First-principles data

Ta₃V₂OsIr₂ [#25]; r²SCAN; total magnetic moment per formula unit: 0.00 μ_B
Tb₆PtI₁₀ [#2]; r²SCAN+rVV10 (remark: 4f moments left out); total magnetic moment per formula unit: 0.00 μ_B
Th₂CrSnN₂As₂ [#115]; GGA-PBEsol (remark: another spin order may be lower); total magnetic moment per formula unit: 3.04 μ_B
VMoTaO₆ [#102]; r²SCAN+rVV10 (remark: not the ground state); total magnetic moment per formula unit: 4.00 μ_B
In₂SbAs [#115]; HSE06+D3; total magnetic moment per formula unit: 0.00 μ_B
CaCo₂BeB₂ [#65]; r²SCAN; total magnetic moment per formula unit: 0.00 μ_B
MgNiFe₄O₈ [#12]; r²SCAN+U; total magnetic moment per formula unit: 2.00 μ_B
MgTiCu₂ [#123]; SCAN (remark: other calculations of this phase find no net moment); total magnetic moment per formula unit: 0.51 μ_B
Ba₂FeTaO₆ [#123]; DFT-LDA (remark: not the ground state); total magnetic moment per formula unit: 3.93 μ_B
Re₂SeTe₃ [#156]; r²SCAN (remark: doubtful; another spin order may be lower); total magnetic moment per formula unit: 1.81 μ_B
Ba₂FeAuN [#123]; PBEsol+SOC (remark: another spin order may be lower); total magnetic moment per formula unit: 1.09 μ_B
CrMnP₂ [#58]; GGA-PBEsol (remark: another spin order may be lower); total magnetic moment per formula unit: 0.50 μ_B
TlSnF₃ [#7]; r²SCAN+rVV10; total magnetic moment per formula unit: 0.00 μ_B
Cs₃Pt₂Cu [#167]; GGA-PBEsol; total magnetic moment per formula unit: 0.00 μ_B
NaMg₂Pt [#225]; r²SCAN; total magnetic moment per formula unit: 0.00 μ_B
Ca2Co4Ge3P [P4mm]; r²SCAN+rVV10 (remark: the magnetic order is undecided); total magnetic moment per formula unit: 0.94 μ_B
VAgAu2 [P4/mmm]; r²SCAN; total magnetic moment per formula unit: 0.00 μ_B
MnS [#215]; GGA-PBE; total magnetic moment per formula unit: 2.5 μ_B
Co₅Al₇ [#38]; HSE (remark: another spin order may be lower); total magnetic moment per formula unit: 6.95 μ_B
Ba3IrO6 [C2/m]; r²SCAN (remark: other calculations of this phase find no net moment); total magnetic moment per formula unit: 3.0 μ_B
LiTlSe [Pnma]; HSE; total magnetic moment per formula unit: 0.00 μ_B
Sr₂PuS₄ [#55]; r²SCAN+rVV10; total magnetic moment per formula unit: 4.00 μ_B
W₂Ru₄GaSb [#123]; r²SCAN; total magnetic moment per formula unit: 0.99 μ_B
Fe₃C [#62]; MVS; total magnetic moment per formula unit: 6.67 μ_B